Within DFT-r2SCAN, RaCuSi2O6 (space group P4/mmm) is found to have a unit cell volume of 291.6 Å³, a number of atoms in the cell of 20 and a volume per atom of 14.58 Å³.
Within r2SCAN+U+rVV10, Li₂Mo₂O₇ (lithium dimolybdate) (space group P1̄) is found to have a unit cell volume of 265.3 Å³ and a number of atoms in the cell of 22.
VTi₂C₃ (space group P3̄m1) was studied in DFT-r2SCAN, where its unit cell volume (Z = 1) equals 58.08 Å³.
KNO₂ (potassium nitrite) (space group Cm) was studied in r2SCANh, where its unit cell volume (8 atoms) equals 144.2 Å³.
NbVHf₂N₄ (space group Pmm2) was studied in MACE-MPA-0 (machine-learned potential), where its unit cell volume equals 86.69 Å³ and its number of atoms in the cell equals 8.
GaIn₂TeSe₂ (space group Cm) was studied in rev-vdW-DF2, where its unit cell volume equals 724.9 Å³ and its number of atoms in the cell equals 24.
Within DFT-r2SCAN, Sc6Ni5 (space group Immm) is found to have a unit cell volume of 368.3 Å³ and a number of atoms in the cell of 22.
SnZn₈Si₇Sb₄As₁₂ (space group P1) was studied in r2SCANh, where its unit cell volume equals 743.7 Å³ and its number of atoms in the cell equals 32.
Within HSE06+D3, CuSe₂Br (space group P2₁/c) is found to have a unit cell volume of 373.0 Å³ and a number of formula units Z of 4.
Within DFT-r2SCAN, AuCu₆Ge₂ (space group Immm) is found to have a unit cell volume of 241.0 Å³ and a number of atoms in the cell of 18.
AlZn₃Zr₂ (space group Pmm2) was studied in HSE12s, where its unit cell volume (6 atoms) equals 105.3 Å³ and its volume per atom equals 17.55 Å³.
ZnReZrLu (space group P4mm) was studied in r2SCAN+rVV10, where its unit cell volume equals 75.80 Å³ and its number of formula units Z equals 1.
CdHgSTe (space group R3m) was studied in vdW-DF3-opt2, where its unit cell volume (hexagonal axes) equals 733.6 Å³ and its number of formula units Z equals 6.
Within DFT-PBEsol, cementite-type Pd₃P is found to have a unit cell volume of 228.2 Å³, a number of atoms in the cell of 16 and a volume per atom of 14.26 Å³.
Within PET-OMAD-S (machine-learned potential), Zr₂N (space group P4₂/mnm) is found to have a unit cell volume of 94.00 Å³ and a number of atoms in the cell of 6.
Zr2AuIn2 (space group I4/mmm) was studied in DFT-r2SCAN, where its unit cell volume equals 215.6 Å³, its number of atoms in the cell equals 10 and its volume per atom equals 21.56 Å³.
RuB (space group P-6m2) was studied in SCAN, where its unit cell volume equals 19.92 Å³ and its number of atoms in the cell equals 2.
Within DFT (LDA), ZnCdSiGeAs₄ (space group I4̄) is found to have a unit cell volume of 359.8 Å³ and a number of atoms in the cell of 16.
Within r2SCAN+D4, Hg3ZnSe2Te2 (space group R3m) is found to have a unit cell volume (hexagonal axes) of 728.2 Å³ and a number of formula units Z of 3.
MgCd₃S₄ (space group Amm2) was studied in DFT-r2SCAN, where its unit cell volume equals 395.0 Å³ and its number of formula units Z equals 2.
rock-salt SnTe (space group Fm-3m) was studied in LAK, where its unit cell volume (8 atoms) equals 279.3 Å³.
CdO (space group Fm-3m) was studied in PET-OMAD-S (machine-learned potential), where its unit cell volume equals 103.7 Å³ and its number of formula units Z equals 4.
Zn₃Ca₂STe₄ (space group R3m) was studied in PBEsol+D3, where its unit cell volume (hexagonal axes) equals 921.0 Å³ and its number of atoms in the cell equals 30.
Hf₂SrBaO₆ (space group Cmcm) was studied in DFT-PBE, where its unit cell volume (40 atoms) equals 573.7 Å³ and its volume per atom equals 14.34 Å³.
Within r2SCAN+rVV10, siliceous ferrierite (SiO2) (space group Immm) is found to have a unit cell volume (Z = 36) of 2023 Å³.
Within DFT-HSE06, Sn₄AgAuNi₂ (space group C2/m) is found to have a unit cell volume of 313.0 Å³, a number of atoms in the cell of 16 and a volume per atom of 19.57 Å³.
wurtzite zinc(II) oxide was studied in rSCAN, where its unit cell volume equals 47.06 Å³ and its number of atoms in the cell equals 4.
Cu₂Sc (space group I4/mmm) was studied in optB86b-vdW, where its unit cell volume (Z = 2) equals 89.24 Å³ and its volume per atom equals 14.87 Å³.
WGeSi (space group Fdd2) was studied in DFT-r2SCAN, where its unit cell volume equals 341.1 Å³ and its number of formula units Z equals 8.
Within DFT-PBEsol, Ba₂NaO₆Cl (space group Fm3̄m) is found to have a unit cell volume of 511.8 Å³ and a number of formula units Z of 4.
Within r2SCAN+rVV10, VNbS₃ (space group P6₃22) is found to have a unit cell volume (40 atoms) of 696.0 Å³.
AlNb₂C MAX phase was studied in DFT-PBE, where its unit cell volume (8 atoms) equals 117.4 Å³.